Simulation summary

CSi7 in Pm; PBE; volume of the unit cell (16 atoms) 280.1 Å³; volume per atom 17.51 Å³
Mg5S3SeTe in Imm2; revPBE0+SOC; volume of the unit cell 516.2 Å³; number of atoms in the cell 20
L21 Pd2SnZr; BLYP; volume of the unit cell (Z = 4) 307.8 Å³; volume per atom 19.24 Å³
AgB2CuS4 in I-4; PET-MAD-S 1.6+D3(BJ) (machine-learned potential); volume of the unit cell (Z = 2) 238.7 Å³
CaO2Zn in I41/amd; r²SCAN; volume of the unit cell 190.4 Å³; number of formula units Z 4
zinc silicon nitride (ZnSiN2) in R3m; PBE; volume of the unit cell (hexagonal axes) 129.4 Å³; number of atoms in the cell 12; volume per atom 10.78 Å³
ThAu in Cmcm; r²SCAN; volume of the unit cell (Z = 4) 208.5 Å³
orthorhombic SiS2 in Ibam; r²SCAN; volume of the unit cell 318.6 Å³; number of formula units Z 4
magnesium tungsten oxide (MgWO4) in Imm2; PBE; volume of the unit cell 1102 Å³; number of atoms in the cell 36
AgInSn in Cm; PET-MAD-S 1.6 (machine-learned potential) (remark: doubtful); volume of the unit cell (Z = 2) 137.1 Å³
Mg3S4Zn in P-43m; PBEsol; volume of the unit cell 173.2 Å³; number of atoms in the cell 8
HfSiO4 in P63mc; MACE-MPA-0 (machine-learned potential); volume of the unit cell 281.1 Å³; number of formula units Z 2
cesium iodate (CsIO3) in R3m; optB86b-vdW; volume of the unit cell (hexagonal axes) 298.8 Å³; number of formula units Z 3
Hf2CN in Imma; PET-OMat-S (machine-learned potential); volume of the unit cell (32 atoms) 387.4 Å³
Ca2CoPt3 in C2/m; HSE06; volume of the unit cell (Z = 2) 220.1 Å³
Cs3LiPb4 in Cmcm; r²SCAN; volume of the unit cell 1523 Å³; number of formula units Z 4
palladium (Pd) in Fm-3m; r²SCAN; volume of the unit cell 60.28 Å³; number of atoms in the cell 4; volume per atom 15.07 Å³
copper iron selenide (CuFeSe2) in P3m1; PBEsol; volume of the unit cell (4 atoms) 84.30 Å³; volume per atom 21.08 Å³
Au3HoN20O56 in P-1; HSE06+D3; volume of the unit cell 1063 Å³; number of formula units Z 1
CrIr2O9Sr3 in Cmcm; PBE+U; volume of the unit cell 771.6 Å³; number of atoms in the cell 60
RhSn4 in P4/nbm; PET-OMat-S (machine-learned potential); volume of the unit cell (10 atoms) 240.9 Å³
I6InSeTl in I-4; TM; volume of the unit cell 662.8 Å³; number of formula units Z 2; volume per atom 36.82 Å³
Sr2ZrO4 in Pbca; r2SCAN0; volume of the unit cell (28 atoms) 426.2 Å³
Cu4NiPt5 in P4/mmm; HSE06; volume of the unit cell (10 atoms) 136.2 Å³
YAsS in C2/m; r2SCAN+D4; volume of the unit cell (12 atoms) 247.1 Å³
Al3NiPt in P3m1; r²SCAN; volume of the unit cell (Z = 1) 73.94 Å³
Na3H2F in P-3m1; r2SCAN+D3(BJ)+SOC; volume of the unit cell 76.32 Å³; number of formula units Z 1; volume per atom 12.72 Å³
ZrTiN2 in P-6m2; PET-OMat-S (machine-learned potential); volume of the unit cell 43.64 Å³; number of formula units Z 1
CoK2O8Si3 in P1; r2SCAN+U; volume of the unit cell (14 atoms) 202.6 Å³
Mo8Pd in I4/mmm; PBEsol; volume of the unit cell (Z = 2) 276.1 Å³; volume per atom 15.34 Å³
calcium chromate (CaCrO4) in Imma; HSE06; volume of the unit cell (Z = 4) 341.9 Å³
Ba2CuO7Si2 in C2/c; r²SCAN; volume of the unit cell (Z = 4) 720.5 Å³